Computed values

With HSE06, we obtain for rhombohedral Co2Ge3Se3 (R-3, #148) a calculated band gap of 1.15 eV.
Calculations on rhombohedral GeO14Ti3Y4 (R-3m, #166) with r2SCAN yield a volume of 11.5 Å³/atom.
With PET-MAD-S 1.6 (machine-learned potential), we obtain for the neutral V_{Y} defect (site 2 of 2) in tetragonal AgGa12Y3 (P4/mmm, #123) (32-atom cell, μi = μi(pure element)) a defect formation energy of 2.63 eV.
With HSE06 + SOC, we obtain for valence-band holes in trigonal BBrO3Pb2 (P321, #150) a Seebeck coefficient at 300 K (doping 1e+18 per cm³) of 632 μV/K, a Seebeck coefficient at 300 K (doping 1e+19 per cm³) of 435 μV/K, a Seebeck coefficient at 300 K (doping 1e+20 per cm³) of 247 μV/K and a Seebeck coefficient at 300 K (doping 1e+21 per cm³) of 104 μV/K.
Calculations on ZnCm2Po2O6(SO4)2 (P-1) with r2SCAN yield an energy above hull of 0.0 meV/atom, a cohesive energy of 4.79 eV/atom, a density of 7.10 g/cm³, a net moment of 0.00 μB per formula unit and a formation energy with spin-orbit coupling of -1.914 eV/atom.
Calculations on electrons in Ca2LaSbO6 (P21/c) with HSE06 + SOC yield a Seebeck coefficient at 900 K (doping 1e+18 per cm³) of -678 μV/K, a Seebeck coefficient at 900 K (doping 1e+19 per cm³) of -480 μV/K, a Seebeck coefficient at 900 K (doping 1e+20 per cm³) of -293 μV/K and a Seebeck coefficient at 900 K (doping 1e+21 per cm³) of -141 μV/K.
Calculations on Sr2PtGe (Amm2) with PBEsol yield a Poisson's ratio (Hill average) of 0.329, a longitudinal speed of sound in a polycrystal of 3.203 km/s, a transverse speed of sound in a polycrystal of 1.618 km/s and an elastic Debye temperature of 178.4 K.
With r2SCAN, we obtain for monoclinic Cu3S2Se2Si (C2, #5) an elastic constant (C44) of 42.0 GPa, an elastic constant (C55) of 26.8 GPa, an elastic constant (C66) of 42.7 GPa, an elastic constant (C15) of -11.3 GPa, an elastic constant (C25) of 0.0 GPa and an elastic constant (C35) of 11.7 GPa.
Calculations on rhombohedral HgPb2Sr4(0001) surface (R-3m, #166) (thickness t = 9.2 Å) with HSE06+BSE yield a binding energy of the lowest direct exciton of 0.176 eV and an energy of the lowest bright exciton of 0.597 eV.
Calculations on tetragonal La4OSn2 (I4/mmm, #139) with r2SCAN yield a mean interband ε2 from 800 to 2500 nm of 20.
Calculations on orthorhombic CoPTa (Pnma, #62) with r2SCAN yield an energy of formation of -0.80 eV/atom.
With r2SCAN, we obtain for monoclinic Ag6ClF5 (C2/m, #12) a calculated least direct gap of 0.31 eV.